{"compound": "Mn0.267Al0.733Sb", "space_group": "F-43m", "system": "configurationally random alloy", "method": "r²SCAN+rVV10", "average sphere-integrated spin moment magnitude per Mn atom [Bohr magnetons]": 4.09, "average sphere-integrated spin moment magnitude per Sb atom [Bohr magnetons]": 0.07}
{"compound": "C8H11FeO5", "space_group": "P21/m", "method": "r²SCAN+rVV10", "computed VBM–CBM gap [eV]": 1.69}
{"compound": "MgCd2SbClI2", "space_group": "Pm", "method": "r²SCAN+SOC", "formation energy per atom [eV/atom]": -0.85}
{"compound": "Sr2CaScSe4", "space_group": "P2/m", "method": "r²SCAN+rVV10", "magnetization M [Bohr magnetons per atom]": 0.02}
{"compound": "Mg3Si6P8", "space_group": "P4332", "system": "S(P) defect, site multiplicity 24, Wyckoff letter e, coordinates 0.11 0.14 0.38", "method": "DD-RSH-CAM", "(-/+) CTL above the VBM [eV]": 2.13, "(-/+) CTL below the CBM [eV]": 0.71}
{"compound": "Al2Mo4O9", "space_group": "P-3", "method": "r²SCAN+U", "ρ_calc [g/cm^3]": 6.00, "energy relative to competing phases [meV/atom]": 28}
{"compound": "NbWMoC3", "space_group": "Amm2", "method": "GGA-PBEsol", "lowest q = 0 optical phonon frequency ν_opt (minus sign if imaginary) [cm-1]": 142.2, "electron-phonon coupling constant λ": 0.460, "average distance an electron travels between collisions at 300 K [nm]": 5.383}
{"compound": "vanadium diarsenide", "space_group": "C2/m", "system": "n-type conduction", "method": "r²SCAN+SOC", "remark": "The undoped crystal's own electrons and holes change the coefficient by 10 μV/K or more up to 10²⁰ per cm³ at 300 K, up to 10²¹ at 600 K and up to 10²¹ at 900 K, and the second set's often at heavier doping and lower temperature too. Those values hang on the overlap, and on giving electrons and holes the same relaxation time. r2SCAN can close a real gap. HSE06 gives these bands no gap", "S (900 K, doping 1e+18 cm⁻³) [uV/K]": -15, "S (900 K, doping 1e+19 cm⁻³) [uV/K]": -16, "S (900 K, doping 1e+20 cm⁻³) [uV/K]": -21, "S (900 K, doping 1e+21 cm⁻³) [uV/K]": -48}
{"compound": "RbScO2", "space_group": "R-3m", "method": "r²SCAN", "Rb-projected mean phonon frequency [cm-1]": 115, "Sc-projected mean phonon frequency [cm-1]": 267, "O-projected mean phonon frequency [cm-1]": 377}
{"compound": "CaSn2N2", "space_group": "R-3m", "system": "300 K", "method": "r²SCAN+rVV10", "frequency below which phonons contribute 50% of κ_L in 100 nm grains [cm-1]": 91, "frequency below which phonons contribute 90% of κ_L in 100 nm grains [cm-1]": 239}
{"compound": "MgCrV(PO4)2F2", "space_group": "P-1", "method": "r²SCAN+U shifted to the HSE06 gap", "static refractive index n(0)": 1.71, "high-frequency relative permittivity": 2.92, "index of refraction n for 589 nm light": 1.74, "long-wavelength birefringence": 0.128, "589 nm birefringence": 0.136, "Abbe value": 32}
{"compound": "LiAc2USe6", "space_group": "R3", "method": "r²SCAN+rVV10", "conduction-band density-of-states effective mass [m_0]": 8.5, "CB effective density of states at 300 K [cm^-3]": 6.2e+20, "spacing of the two lowest conduction bands in the spin channel of the CBM [eV]": 0.03, "hole density-of-states effective mass [m_0]": 25, "effective density of states in the valence band at 300 K [cm^-3]": 3e+21, "ΔE to next VB (same spin) [eV]": 0.24}